DFT results

r2SCAN meta-GGA run on ordered Sr0.5Ca0.5HfO3 in Pmc21 finished: cell volume = 263.7 Å³, number of atoms in the cell = 20
HSE06 hybrid DFT run on Ga8O5(BO4)(BO3)3 in Cm finished: cell volume = 679.2 Å³, number of formula units Z = 2, volume per atom = 11.32 Å³
HSE06 hybrid DFT run on Ni5Au in P4/mmm (remark: doubtful) finished: cell volume (Z = 1) = 74.70 Å³
DFT (PBEsol) run on GaGeO3 in P-31m finished: cell volume (10 atoms) = 125.2 Å³